Simulation summary

Within DFT (r2SCAN), RbPbGaF6 (No. 149) is found to have a volume of the conventional unit cell (9 atoms) of 173.2 Å³ and a volume per atom of 19.24 Å³.
Li2RhIr (No. 62) was studied in r2SCAN+rVV10, where its unit-cell volume equals 208.5 Å³, its number of atoms in the cell equals 16 and its volume per atom equals 13.03 Å³.
Cu2SiTe3 (No. 8) was studied in PET-MAD-S 1.6 (machine-learned potential), where its volume of the unit cell (12 atoms) equals 313.4 Å³.
Within PET-MAD-S 1.6+D3(BJ) (machine-learned potential), macedonite (PTO) (remark: doubtful: it relaxed to a cell whose proportions differ from the given one's by over 8%) is found to have a conventional cell volume (5 atoms) of 62.90 Å³ and a volume per atom of 12.58 Å³.
Within DFT-PBEsol, VTiCN (P2/m) is found to have a conventional cell volume (Z = 2) of 72.33 Å³.
Within DFT-PBEsol, Pb2Ga2Te5 (No. 8) is found to have a cell volume V of 584.5 Å³ and a number of atoms in the cell of 18.
Within DFT (r2SCAN), CuZn32Te32 (No. 160) is found to have a cell volume V (hexagonal axes) of 5520 Å³, a number of formula units Z of 3 and a volume per atom of 28.31 Å³.
V11Ru (No. 71) was studied in PET-MAD-S 1.6 (machine-learned potential), where its cell volume V equals 321.0 Å³ and its number of atoms in the cell equals 24.
LaAgCdAs2 (P3m1) was studied in DFT-PBEsol, where its volume of the unit cell (Z = 1) equals 116.7 Å³.
Within DFT-PBE, Cr2VTe4 (No. 12) is found to have a volume of the unit cell (Z = 2) of 343.6 Å³.
LaBe2H7 (No. 92) was studied in DFT (r2SCAN), where its volume of the unit cell equals 320.8 Å³ and its number of atoms in the cell equals 40.
LaNiAl3 (No. 107) was studied in DFT (r2SCAN), where its unit-cell volume (10 atoms) equals 192.5 Å³.
Within hybrid DFT (HSE06), Cu2In2SiS6 (Cc) is found to have a cell volume V (Z = 4) of 933.2 Å³.
Within DFT (r2SCAN), HfW2O8 (P213) is found to have a unit cell volume of 771.3 Å³ and a number of atoms in the cell of 44.
Pb4SSe3 (No. 65) was studied in DFT-PBEsol, where its volume of the conventional unit cell equals 441.9 Å³ and its number of formula units Z equals 2.
Al3BP2As2 (No. 25) was studied in DFT-PBEsol, where its unit cell volume equals 153.6 Å³, its number of atoms in the cell equals 8 and its volume per atom equals 19.20 Å³.